HSE06 run on Sc2InYN4 (P4mm) finished: volume of the conventional unit cell (Z = 1) = 100.1 Å³, volume per atom = 12.51 Å³
MACE-MPA-0+D3(BJ) (machine-learned potential) run on Ca2ScNbO6 (Pmm2) finished: conventional cell volume (Z = 1) = 135.1 Å³, volume per atom = 13.51 Å³
Stillinger-Weber (force field) run on Cd₂ZnSSe₂ (P3m1) finished: unit cell volume = 150.3 Å³, number of atoms in the cell = 6
r2SCAN run on La₂InAlO₆ (R3̄) finished: unit cell volume (hexagonal axes) = 373.5 Å³, number of formula units Z = 3, volume per atom = 12.45 Å³
MACE-MPA-0 (machine-learned potential) run on Li2GaAlO4 (C2/m) finished: unit cell volume = 139.4 Å³, number of atoms in the cell = 16
PBE run on half-Heusler MnCoSb finished: volume of the unit cell = 197.2 Å³, number of atoms in the cell = 12
r2SCAN run on TlPbTeI (R3m) finished: unit cell volume (hexagonal axes) = 471.7 Å³, number of atoms in the cell = 12
PBEsol run on Hf₅TaAlC₃ (P3m1) finished: cell volume = 159.1 Å³, number of formula units Z = 1, volume per atom = 15.91 Å³
r2SCAN run on Tl₃Ca₂La₃S₈ (R3̄m) finished: cell volume (hexagonal axes, 48 atoms) = 1337 Å³
mBEEF run on MgZrPd₂ (Fm3̄m) finished: unit cell volume (Z = 4) = 273.6 Å³, volume per atom = 17.10 Å³
r2SCAN run on CuRuO₃ (P1) finished: cell volume (Z = 16) = 821.6 Å³
r2SCAN+D3(BJ) run on C₄H₁₂I₂CuN₂₀ (P4nc) finished: volume of the conventional unit cell = 949.6 Å³, number of formula units Z = 2, volume per atom = 12.17 Å³
r2SCAN+rVV10 run on SrBi2SnS6 (R3) finished: unit cell volume (hexagonal axes, 30 atoms) = 792.3 Å³, volume per atom = 26.41 Å³
r2SCAN+rVV10 run on mercury(II) chromate (Pmn2₁) finished: volume of the conventional unit cell (Z = 2) = 167.9 Å³
BEEF-vdW run on Ti₂AgCu (P4mm) finished: volume of the conventional unit cell = 64.21 Å³, number of formula units Z = 1
r2SCAN run on SrPd₂Ge₂ (I4/mmm) finished: unit cell volume (10 atoms) = 199.1 Å³
PBEsol run on CsBH2F2 (Imm2) finished: unit-cell volume = 203.5 Å³, number of formula units Z = 2
PET-MAD-S 1.6 (machine-learned potential) run on Zn₃SeTe₂ (P3̄m1) finished: cell volume V (6 atoms) = 131.1 Å³, volume per atom = 21.85 Å³
PBEsol run on LaAuGaAl₂ (Imm2) finished: cell volume V (10 atoms) = 202.9 Å³, volume per atom = 20.29 Å³
r2SCAN+U run on LiFeF₄ (P3₁21) finished: conventional cell volume (18 atoms) = 263.5 Å³
r2SCAN run on In₄AlPAs₄ (Cm) finished: conventional cell volume = 532.8 Å³, number of formula units Z = 2
SevenNet-l3i5 (machine-learned potential) run on TiAg₃ (P6₃/mmc) finished: conventional cell volume = 141.5 Å³, number of atoms in the cell = 8, volume per atom = 17.69 Å³
r2SCAN run on Gd₃RuO₇ (Cmcm) finished: unit-cell volume (44 atoms) = 576.0 Å³
r2SCAN run on GaRh₃O₆ (R3) finished: cell volume (hexagonal axes, Z = 3) = 311.4 Å³, volume per atom = 10.38 Å³
PBEsol run on Cd₃SSe₂ (P31m) finished: volume of the conventional unit cell = 323.3 Å³, number of atoms in the cell = 12
PET-OMat-S (machine-learned potential) run on InGaAl2P3As (Cm) finished: unit cell volume = 364.4 Å³, number of formula units Z = 2
PBEsol run on BaSrAg2Ga2 (P-3m1) finished: unit-cell volume = 157.9 Å³, number of atoms in the cell = 6
r2SCAN run on ditungsten nitride (P6₃/mmc) finished: unit-cell volume (Z = 2) = 72.66 Å³
PBEsol run on La₂ScAlO₆ (P4/mmm) finished: cell volume V (10 atoms) = 118.5 Å³
PET-OMat-S (machine-learned potential) run on YAlN₂ (C2) finished: unit cell volume (Z = 6) = 339.1 Å³
optB88-vdW run on WN (P63mc) finished: conventional cell volume (4 atoms) = 47.53 Å³
MACE-MPA-0 (machine-learned potential) run on Cd₃TeSe₂ (C2) finished: volume of the unit cell = 681.4 Å³, number of atoms in the cell = 24